Formula, Symmetry, System, Functional, Remark, Result
La3RuSb, Pnma, -, r²SCAN+rVV10, -, E_f -0.82 eV per atom
tetragonal intermetallic Rh2AgZn9, "P4/mmm, No. 123", -, r2SCAN, -, E_f -0.25 eV per atom
orthorhombic intermetallic Au5Ag6Zn, "Immm, No. 71", "(001) facet, slab thickness = 6.0 Å", r2SCAN, doubtful, average DOS within approximately ±0.2 eV of the Fermi level 0.306 states/eV per atom
tetragonal hafnium tungsten nitride HfWN2, "P4/mmm, No. 123", (103) facet, r2SCAN, perhaps lowered by a distortion, E_surf 1.11 J/m²
tetragonal intermetallic V2Al3, "P4/m, No. 83", -, HSE06, without LO-TO splitting, highest-frequency Γ mode without LO–TO splitting 397 cm^-1
orthorhombic intermetallic Y2CuAg, "Amm2, No. 38", -, r2SCAN, -, ratio of absorption cross-section to particle volume for a small sphere suspended in water at wavelengths of 400 to 700 nm 30 μm²/μm³; ratio of absorption cross-section to particle volume for a small sphere suspended in water at wavelengths of 700 to 1350 nm 5.7 μm²/μm³
B20Co8Fe60P12 metallic glass, -, -, r2SCAN, a learned potential made the glass, "vibrational specific heat (harmonic, T = 100 K) 0.235 J/g·K; vibrational specific heat (harmonic, T = 150 K) 0.341 J/g·K; vibrational specific heat (harmonic, T = 200 K) 0.408 J/g·K; vibrational specific heat (harmonic, T = 250 K) 0.451 J/g·K; vibrational specific heat (harmonic, T = 300 K) 0.479 J/g·K; vibrational specific heat (harmonic, T = 400 K) 0.513 J/g·K"
orthorhombic BaSeTe, "Imm2, No. 44", -, r²SCAN+rVV10, -, calculated band-gap energy 0.00 eV
rhombohedral lithium thallium magnesium chloride Li3Tl3MgCl8, "R-3m, No. 166", -, r²SCAN+rVV10, -, E_hull 51 meV per atom; energy of cohesion 3.36 eV per atom; density 4.37 g cm⁻³; spin-orbit-corrected formation energy per atom -1.705 eV per atom
amorphous-SiO2/mostly crystalline HfO2 interface with an oxide layer of Mg and Ti in a 50:50 ratio, -, -, r2SCAN, a learned potential made the glass, threshold voltage shift -0.203 V; thickness gain 1.973 Å; E_form per cation w.r.t. crystalline oxide 0.163 eV
Rb2TiSi6O15, Cc, -, r2SCAN, -, effective hole mass along a direction tilted 3° from the c axis 4.1 m_e; hole effective mass at 3° from the a* axis 44 m_e
monoclinic BiHgMg2Na7O12Te, "C2, No. 5", -, r2SCAN, -, modulus of rigidity 51 GPa; Young's modulus 128 GPa
trigonal intermetallic FeCo5, "P-3m1, No. 164", -, r2SCAN, -, DOS at EF 0.77 per eV per atom
tetragonal Cl2GeI2Rb2, "I4/mmm, No. 139", -, r²SCAN+rVV10, -, Ge–Cl nearest-neighbor distance 2.62 Å; Ge–I nearest-neighbor distance 3.00 Å; Rb–Cl nearest-neighbor distance 3.48 Å
trigonal As2CaO6, "P-31m, No. 162", "carbon at the oxygen position, under the most favorable growth conditions for the defect", r²SCAN with HSE06 band edges, further charges may be stable, defect formation energy with EF halfway between the VBM and CBM 6.06 eV
tetragonal sodium silver indium fluoride NaAgInF6, "P42nm, No. 102", -, r²SCAN shifted to the HSE06 gap, -, n(0) 1.57; high-frequency relative permittivity 2.47; 589 nm refractive index 1.63; long-wavelength birefringence 0.049; 589 nm birefringence 0.085; absorption threshold for vertical transitions at α = 1 μm⁻¹ 2.50 eV
orthorhombic zinc palladium platinum oxide ZnPd2PtO6, "Cmmm, No. 65", at T = 600 K, r2SCAN, -, frequency at which the normalised accumulated lattice thermal conductivity for 100 nm crystallites reaches 50% 113 cm^-1; frequency at which the normalised accumulated lattice thermal conductivity for 100 nm crystallites reaches 90% 439 cm^-1
cubic titanium iron ruthenium silicide TiFeRuSi, "F-43m, No. 216", Mössbauer hyperfine parameters of 99Ru, r2SCAN, -, Ru Mössbauer isomer shift with respect to ruthenium metal -0.22 mm/s; ruthenium nuclear quadrupole coupling e²Qq 0.00 mm/s
trigonal AlO6SbSn, "P-31c, No. 163", dysprosium at the tin position, r²SCAN with HSE06 band edges, further charges may be stable, "E_ZPL (electron capture, initial charge 0) 2.39 eV; lattice relaxation energy for electron capture by the 0 charge state 1.05 eV; avg. phonon energy (e⁻ capture at q = 0) 62 meV; lower limit of the Huang-Rhys parameter for electron capture at q = 0 17.1; classical electron capture barrier ΔEb (initial charge 0) 0.42 eV; emission maximum assuming radiative electron capture by a center of charge 0 1.33 eV"
monoclinic lutetium osmium oxide Lu5Os2O12, "C2/m, No. 12", -, r2SCAN, -, E_hull 0.0 meV per atom; energy of cohesion 6.73 eV per atom; density 10.14 g cm⁻³; spin-orbit-corrected formation energy per atom -2.943 eV per atom
orthorhombic intermetallic CaScPt2Ga4, "Amm2, No. 38", -, r2SCAN, -, second-order elastic constant C44 35.1 GPa; second-order elastic constant C55 58.3 GPa; second-order elastic constant C66 76.8 GPa
monoclinic lanthanum rhodium germanide LaRhGe, "C2/m, No. 12", "(001) facet, slab thickness = 15.6 Å", r²SCAN+SOC, -, E_vac − EF 2.56 eV
rhombohedral Al6As5Sb, "R3, No. 146", -, PBEsol, -, total (electronic + ionic) dielectric constant 12.0
orthorhombic strontium iridium silicide Sr2Ir5Si4, "Fmmm, No. 69", -, r2SCAN, -, calculated band-gap energy 0.00 eV